Calculated properties

Calculations on the cesium lead selenide Cs6PbSe4 (P6_3mc) with r²SCAN+rVV10 yield a band center ε_4p − E_VBM of occupied Se states of -1.35 eV.
Calculations on the lanthanum copper antimonide La6CuSb2 (P-62m) with r²SCAN+rVV10 yield a DOS(E_F) (with SOC) of 0.80 per eV per atom.